At the r2SCAN+rVV10 level, P-3m1 Sm2O2S(0001) on Cmcm Ta3N5(001) shows a work of interfacial separation of 1.76 J m-2, a minimum interfacial distance of 2.01 Å and an interfacial dipole of -0.0958 eV.

At the r2SCAN+rVV10 level, orthorhombic FeB (001)/tetragonal AlInP₂ (001) [zincblende (100)] (remark: this method failed a lab check: work of separation) shows a work of interfacial separation of 1.68 J m-2.

At the r2SCAN+rVV10 level, R-3 CaMgC2O6(10-14) on F-43m InSb(111)A shows a work of interfacial separation of 0.524 J m-2, a minimum interfacial distance of 2.38 Å and an interfacial dipole of -0.525 eV.

At the r2SCAN+rVV10 level, orthorhombic TiSi (001)/trigonal HfSe₂ (0001) (remark: this method failed a lab check: work of separation) shows a work of interfacial separation of 0.83 J m-2.

According to r2SCAN+rVV10, rhombohedral ZnPdF₆ (01-12)/hexagonal WS₂ (0001) has a work of interfacial separation of 0.311 J m-2, a minimum interfacial distance of 2.73 Å and an interfacial dipole of 2.29 eV.

At the r2SCAN+rVV10 level, orthorhombic CrB (010)/monoclinic ScNbO₄ (110) (remark: this method failed a lab check: work of separation) shows a work of interfacial separation of 2.31 J m-2.

According to r2SCAN+rVV10, rhombohedral GeSb₂Te₄ (0001)/β-PbF₂ (111) has a work of interfacial separation of 0.348 J m-2, a minimum interfacial distance of 3.54 Å and an interfacial dipole of -0.0123 eV.

According to r2SCAN+rVV10, orthorhombic Cr₃C₂ (001)/columbite CaNb₂O₆ (100) (remark: this method failed a lab check: work of separation) has a work of interfacial separation of 1.87 J m-2.

At the r2SCAN+rVV10 level, P63/mmc C(0001) on Fm-3m RbF(100) (remark: this method failed a lab check: work of separation) shows a work of interfacial separation of 0.27 J m-2.

At the r2SCAN+rVV10 level, Pm-3m LaSn3(111) on P3121 Te(10-10) (remark: this method failed a lab check: work of separation) shows a work of interfacial separation of 0.77 J m-2.

According to r2SCAN+rVV10, Fm-3m ThGe(100) on P63/mmc Ti2GaN(0001) has a work of interfacial separation of 3.13 J m-2, a minimum interfacial distance of 2.56 Å and an interfacial contact potential of -0.98 eV.

At the r2SCAN+rVV10 level, P21/m ZrSe3(001) on I41/amd HfSiO4(101) shows a work of interfacial separation of 0.507 J m-2, a minimum interfacial distance of 2.97 Å and an interfacial dipole of -0.564 eV.

According to r2SCAN+rVV10, bcc V (100)/trigonal CaMg₂N₂ (0001) (remark: this method failed a lab check: work of separation) has a work of interfacial separation of 1.92 J m-2.

At the r2SCAN+rVV10 level, hexagonal InN (0001)A/α-GaGeTe (0001) shows a work of interfacial separation of 0.469 J m-2 and a minimum interfacial distance of 1.90 Å.

At the r2SCAN+rVV10 level, fcc Rh (111)/α-W (100), lattice match 4 shows a work of interfacial separation of 5.88 J m-2, a minimum interfacial distance of 2.46 Å and an interfacial contact potential of 0.838 eV.

According to r2SCAN+rVV10, Pnma SrCaGe(001) on Fm-3m SrO(100) has a work of interfacial separation of 0.533 J m-2, a minimum interfacial distance of 2.50 Å and an interfacial dipole of 1.70 eV.

At the r2SCAN+rVV10 level, orthorhombic ZrGeTe₄ (010)/TiO₂ (112) [I4₁/amd] shows a work of interfacial separation of 0.203 J m-2, a minimum interfacial distance of 3.00 Å and an interfacial dipole of -0.812 eV.

According to r2SCAN+rVV10, Pmc21 InGaN2(100) [wurtzite (11-20)] on P21/c Ca3WO6(001) has a work of interfacial separation of 2.35 J m-2, a minimum interfacial distance of 2.12 Å and an interfacial dipole of 1.96 eV.

According to r2SCAN+rVV10, cubic Ca (111)/hexagonal Hf₂S (10-12), lattice match 4 has a work of interfacial separation of 1.89 J m-2, a minimum interfacial distance of 3.05 Å and an interfacial contact potential of -0.707 eV.

At the r2SCAN+rVV10 level, FeSi-structured CoSi (110) with a Tl (0001) overlayer shows a work of separation (WoS) of 1.29 J m-2, a work of adhesion W_ad (at most 2γ_metal) of 0.94 J m-2, an equilibrium wetting angle θ_eq of 0 deg and an interface spacing of 1.90 Å.

According to r2SCAN+rVV10, zinc-blende ZnTe (110)/monoclinic Y₂SiO₅ (10-1) has a work of interfacial separation of 0.71 J m-2, a minimum interfacial distance of 1.96 Å and an interfacial dipole of 1.33 eV.

At the r2SCAN+rVV10 level, C2/m Pt3Si(10-1) on Fd-3m Ge(110) (remark: this method failed a lab check: work of separation) shows a work of interfacial separation of 2.59 J m-2.

According to r2SCAN+rVV10, cubic AlP (100)/rhombohedral CdCN₂ (01-12) has a work of interfacial separation of 1.17 J m-2, a minimum interfacial distance of 1.89 Å and an interfacial dipole of 0.850 eV.

At the r2SCAN+rVV10 level, Pm-3m ScRh3(111) on P63/mmc Ru(0001) shows a work of interfacial separation of 5.27 J m-2, a minimum interfacial distance of 2.62 Å and an interfacial contact potential of -0.777 eV.

At the r2SCAN+rVV10 level, hexagonal SrAg₅ (0001)/rhombohedral La₄Ti₃O₁₂ (0001) (remark: this method failed a lab check: work of separation) shows a work of interfacial separation of 1.35 J m-2.

At the r2SCAN+rVV10 level, tetragonal TiAlN₂ (001) [rock salt (100)]/orthorhombic PtGe (011) shows a work of interfacial separation of 2.17 J m-2, a minimum interfacial distance of 2.56 Å and an interfacial contact potential of -3.27 eV.

According to r2SCAN+rVV10, trigonal MgCl₂ (0001)/trigonal CaCd₂Sb₂ (0001) has a work of interfacial separation of 0.216 J m-2, a minimum interfacial distance of 3.26 Å and an interfacial dipole of -0.406 eV.

According to r2SCAN+rVV10, B-type pentoxide-structured Ta₂O₅ (110) with a CuZn (110) overlayer (remark: this method failed a lab check: a work of adhesion's change between two substrates) has a work of separation (WoS) of 0.87 J m-2, a work of adhesion W_ad (at most 2γ_metal) of 0.87 J m-2 and an equilibrium wetting angle θ_eq of 118 deg.

According to r2SCAN+rVV10, tetragonal MgH₂ (101)/monoclinic Te₂O₅ (001), lattice match 2 has a work of interfacial separation of 1.17 J m-2, a minimum interfacial distance of 2.01 Å and an interfacial dipole of -0.979 eV.

According to r2SCAN+rVV10, Fm-3m PbTe(100) on Fmmm Rb2P3(001) has a work of interfacial separation of 0.275 J m-2, a minimum interfacial distance of 3.71 Å and an interfacial dipole of 2.15 eV.

According to r2SCAN+rVV10, cubic TbHg (111)/α-B₆O (10-11) (remark: this method failed a lab check: work of separation) has a work of interfacial separation of 3.46 J m-2.

At the r2SCAN+rVV10 level, cubic Lu₂Ti₂O₇ (110)/cubic Tl₂PtCl₆ (110) shows a work of interfacial separation of 0.59 J m-2, a minimum interfacial distance of 2.80 Å and an interfacial dipole of -0.72 eV.